Crystal  Space group  System  Functional  Remark  Surface energy [J/m2]
Be5Ge2Si3N10  C222  (601) facet  r2SCAN meta-GGA  -  2.9
RhTiSi  Pnma  (210) facet  r2SCAN meta-GGA  -  2.1
Ba3Sb4O  P2_1/c  (010) facet, terminated by BaSb over 2 Sb  r2SCAN+rVV10  -  0.7
Ga3PdSr2  P-6m2  (11-20) facet, 8.7-Å-thick slab  DFT (PBEsol)  -  1.0
Tm6HoS8  Fm-3m  (100) facet  r2SCAN meta-GGA  -  0.7
beta-mercuric sulfide  F-43m  (110) facet  r2SCAN+rVV10  perhaps lowered by a distortion  0.3
ordered Mg0.2Zn0.8Te  P3m1  (01-11) facet  r2SCAN+rVV10  -  0.5
Bi3Ag  R-3m  (10-11) facet  r2SCAN+rVV10  -  0.5
Th4CoPd14In  C2/m  (20-3) surface  DFT (PBEsol)  -  1.8
AlCo8Zr3  R3m  (10-11) facet  r2SCAN meta-GGA  -  2.3
Mo3Nb4Ti  R-3m  (11-23) facet  DFT (PBEsol)  -  2.9
Fe2ErGe2  I4/mmm  (103) facet, terminated by Fe over Ge  r2SCAN meta-GGA  -  1.3
AlMn3Ti2  P6_3/mmc  (11-20) facet, NM calculation  DFT (PBEsol)  -  2.8
MgSc2N  R-3m  (10-14) facet  r2SCAN meta-GGA  -  1.2
AgCaI3  C2/c  (201) facet  r2SCAN meta-GGA  perhaps lowered by a distortion  0.1
IrRe3  P6_3/mmc  (10-10) facet  r2SCAN meta-GGA  -  3.0
SnCuSrLiSe4  I-4  (110) facet  r2SCAN+rVV10  may be polar  0.6
In3CuSe5  P1  (100) facet  r2SCAN meta-GGA  -  0.5
Th3La2O  C2/m  (010) facet  r2SCAN meta-GGA  -  1.0
Ta5Al3C  P63/mcm  (21-30) surface  r2SCAN meta-GGA  -  2.5
Rh3HoGe7  R-3c  (20-25) facet  r2SCAN+rVV10  -  1.5
InAu4Sb3  Cmmm  (201) facet  r2SCAN+rVV10  -  0.7
BeZnTe2  Pmn2_1  (110) facet  r2SCAN meta-GGA  -  0.3
Zr6N  P-31m  (10-10) facet, terminated by 2 Zr over Zr2N  r2SCAN meta-GGA  -  1.7